Simulation summary

crystal; space group; system; theory; remark; result
Cu2NiSnO4; P2/m; -; r2SCAN+U; -; "shear modulus 50.2 GPa; Young modulus 135 GPa; ν 0.35; density 6.29 g/cm³; bulk modulus (K) 138 GPa; universal anisotropic index 2.4"
Y2CoZn2; C2/m; -; DFT-r2SCAN; -; "C11 96.4 GPa; C12 58.4 GPa; C13 46.9 GPa; C22 88.4 GPa; C23 56.3 GPa; C33 114 GPa"
Al_Si substitutional defect at the Si(001)-SiO2 interface, graded-interface model; -; 1.69×10¹⁴ atoms/cm²; DFT-r2SCAN; "includes band bending; an idealized interface; this method failed its lab check"; dopant-induced potential step at the SiO2/Si interface (positive when SiO2 bands rise relative to Si) 0.63 eV
ordered Hf0.875Zr0.125O2; I-4m2; interstitial H (H_i); derived from HSE06, and from the study of a defect (r2SCAN, against HSE06's band edges); -; defect formation energy of hydrogen in the +1 charge state at the hydrogen donor transition level 2.19 eV